DFT results

At the r2SCAN level, Mn6GeSbO12 in R3 shows a D_calc of 5.52 g cm⁻³, an energy above the convex hull of competing phases of 58 meV per atom, an E_coh per atom of 4.89 eV/atom and an electronic density of states at the Fermi level N(EF) of 0.27 per eV per atom.
According to r2SCAN, SnGaPd₂ in #31 has a D_calc of 9.48 g cm⁻³, an E_coh per atom of 4.11 eV/atom and an electronic density of states at the Fermi level N(EF) of 0.344 per eV per atom.
According to r2SCAN+rVV10, BiRb₂CsO₄ in #31 has a D_calc of 5.11 g cm⁻³, an energy above the convex hull of competing phases of 38 meV per atom and an E_coh per atom of 3.47 eV/atom.
In experiments on BaUO3 (perovskite type), the density is 8.324 g/cm³ (X-ray cell volume). According to r2SCAN+rVV10, perovskite barium uranate(IV) in #62 has a D_calc of 8.24 g cm⁻³, an energy above the convex hull of competing phases of -34 meV per atom and an E_coh per atom of 6.80 eV/atom.
At the optB86b-vdW level, PdRb₂S₃ in #15 shows a D_calc of 3.76 g cm⁻³ and an energy above the convex hull of competing phases of 13 meV per atom.
At the r2SCAN+U+rVV10 level, Ti₂MnBr₆ in #162 shows a D_calc of 4.28 g cm⁻³ and an energy above the convex hull of competing phases of 0 meV per atom.
According to r2SCAN+D4, Bi₃AsTe₃Se₃ in #156 has a D_calc of 7.07 g cm⁻³.
According to r2SCAN+rVV10, Ca2SCl2 in P-3m1 has a D_calc of 2.39 g cm⁻³, an energy above the convex hull of competing phases of 19 meV per atom and an E_coh per atom of 4.69 eV/atom.
As measured, ScAlO3 (perovskite, Pnma) has a density of 4.28 g/cm³. At the r2SCAN level, ScAlO₃ (scandium orthoaluminate) in #160 shows a D_calc of 3.84 g cm⁻³, an energy above the convex hull of competing phases of 49 meV per atom and an E_coh per atom of 6.76 eV/atom.
According to r2SCAN+rVV10, YTe (yttrium monotelluride) in #187 has a D_calc of 6.14 g cm⁻³, an energy above the convex hull of competing phases of 9 meV per atom, an E_coh per atom of 4.99 eV/atom and an electronic density of states at the Fermi level N(EF) of 0.28 per eV per atom.
According to r2SCAN, CrAsO4 in Cmmm has a D_calc of 5.57 g cm⁻³ and an E_coh per atom of 4.73 eV/atom.
In experiments on YB2 (P6/mmm), the density is 5.07 g/cm³ (AlB2 type, calculated from lattice constants, X-ray density). According to r2SCAN+rVV10, AlB2-type yttrium diboride has a D_calc of 5.06 g cm⁻³, an energy above the convex hull of competing phases of -20 meV per atom, an E_coh per atom of 6.30 eV/atom and an electronic density of states at the Fermi level N(EF) of 0.29 per eV per atom.
At the r2SCAN level, CoVZr in #63 shows a D_calc of 7.44 g cm⁻³, an energy above the convex hull of competing phases of 43 meV per atom, an E_coh per atom of 5.20 eV/atom and an electronic density of states at the Fermi level N(EF) of 0.70 per eV per atom.
At the r2SCAN+rVV10 level, SnHf₃CsSb₄ in #191 shows a D_calc of 7.76 g cm⁻³, an energy above the convex hull of competing phases of 192 meV per atom, an E_coh per atom of 4.34 eV/atom and an electronic density of states at the Fermi level N(EF) of 0.59 per eV per atom.
According to PBE, BaNaBN₂ in #63 has a D_calc of 3.74 g cm⁻³, an energy above the convex hull of competing phases of 52 meV per atom and an E_coh per atom of 4.74 eV/atom.
According to r2SCAN, ZnLi₂H₄ in #227 has a D_calc of 2.30 g cm⁻³ and an E_coh per atom of 2.25 eV/atom.
In experiments on NaGaO2 (β-NaFeO2 type, Pna21), the density is 3.91 g/cm³. According to r2SCAN+rVV10, NaGaO2 in I-42d has a D_calc of 4.10 g cm⁻³, an energy above the convex hull of competing phases of 15 meV per atom and an E_coh per atom of 4.55 eV/atom.
At the r2SCAN+U level, VAgF₇ in #12 shows a D_calc of 4.21 g cm⁻³ and an energy above the convex hull of competing phases of 40 meV per atom.
According to r2SCAN+rVV10, Zn₄RuLaCa in #129 has a D_calc of 6.69 g cm⁻³, an energy above the convex hull of competing phases of 36 meV per atom, an E_coh per atom of 3.13 eV/atom and an electronic density of states at the Fermi level N(EF) of 0.73 per eV per atom.
Measurements on NbN0.75 (alloy, γ, I4/mmm) find a density of 8.32 g/cm³ (pycnometric). At the PBE level, Nb₄N₃ in #221 shows a D_calc of 8.17 g cm⁻³, an E_coh per atom of 7.22 eV/atom and an electronic density of states at the Fermi level N(EF) of 0.47 per eV per atom.
At the r2SCAN level, FeRhO4 in Cmmm shows a D_calc of 6.45 g cm⁻³, an energy above the convex hull of competing phases of 34 meV per atom, an E_coh per atom of 4.73 eV/atom and an electronic density of states at the Fermi level N(EF) of 0.44 per eV per atom.
According to r2SCAN, MgRh6BeP3 in P-6m2 has a D_calc of 8.41 g cm⁻³, an energy above the convex hull of competing phases of 74 meV per atom, an E_coh per atom of 5.13 eV/atom and an electronic density of states at the Fermi level N(EF) of 0.39 per eV per atom.
According to r2SCAN, CaCuGe2O6 in C2/c has a D_calc of 4.79 g cm⁻³, an energy above the convex hull of competing phases of 47 meV per atom and an E_coh per atom of 5.01 eV/atom.
According to r2SCAN, CuNiLiGe in #216 has a D_calc of 7.17 g cm⁻³, an energy above the convex hull of competing phases of 55 meV per atom, an E_coh per atom of 3.73 eV/atom and an electronic density of states at the Fermi level N(EF) of 0.39 per eV per atom.